First-principles data

* Sr4SbAt5 (space group C2/m): r2SCAN+rVV10 principal EFG component Vzz at the Sb site 1.59 ×10²¹ V/m², asymmetry parameter of the electric field gradient at Sb 0.69, Sb quadrupolar coupling magnitude 20.9 MHz, highest NQR transition frequency for Sb 5.82 MHz
* ZnRh12V6 (space group R-3): r2SCAN principal EFG component Vzz at the V site 1.00 ×10²¹ V/m², asymmetry parameter of the electric field gradient at V 0.67, V quadrupolar coupling magnitude 1.26 MHz, highest NQR transition frequency for V 0.256 MHz, principal EFG component Vzz at the Zn site 0.86 ×10²¹ V/m², asymmetry parameter of the electric field gradient at Zn 0.00
* Pt4NiTa (space group Cmmm): r2SCAN principal EFG component Vzz at the Ta site -10.1 ×10²¹ V/m², Ta quadrupolar coupling magnitude 777 MHz, highest NQR transition frequency for Ta 166 MHz, principal EFG component Vzz at the Ni site -4.35 ×10²¹ V/m², asymmetry parameter of the electric field gradient at Ni 0.20
* FeMn2 (space group I4/mmm): r2SCAN principal EFG component Vzz at the Mn site -1.33 ×10²¹ V/m², asymmetry parameter of the electric field gradient at Mn 0.00, Mn quadrupolar coupling magnitude 10.6 MHz, highest NQR transition frequency for Mn 3.19 MHz, principal EFG component Vzz at the Fe site -2.23 ×10²¹ V/m², asymmetry parameter of the electric field gradient at Fe 0.00
* IrAsO4 (space group I41md): r2SCAN principal EFG component Vzz at the As site 8.20 ×10²¹ V/m², asymmetry parameter of the electric field gradient at As 0.55, As quadrupolar coupling magnitude 61.7 MHz, highest NQR transition frequency for As 32.4 MHz
* Cm2Ni2Cu (space group Immm): r2SCAN principal EFG component Vzz at the Ni site 5.46 ×10²¹ V/m², asymmetry parameter of the electric field gradient at Ni 0.35, Ni quadrupolar coupling magnitude 21.4 MHz, highest NQR transition frequency for Ni 10.9 MHz, principal EFG component Vzz at the Cu site 5.69 ×10²¹ V/m², asymmetry parameter of the electric field gradient at Cu 0.96
* Sc3CoPd (space group Fmmm): r2SCAN principal EFG component Vzz at the Co site 7.86 ×10²¹ V/m², asymmetry parameter of the electric field gradient at Co 0.68, Co quadrupolar coupling magnitude 79.8 MHz, highest NQR transition frequency for Co 16.3 MHz, principal EFG component Vzz at the Pd site 9.42 ×10²¹ V/m², asymmetry parameter of the electric field gradient at Pd 0.40
* PaLi2Se3 (space group Immm): r2SCAN+rVV10 principal EFG component Vzz at the Li site 0.013 ×10²¹ V/m², asymmetry parameter of the electric field gradient at Li 0.44, Li quadrupolar coupling magnitude 0.013 MHz, highest NQR transition frequency for Li 0.007 MHz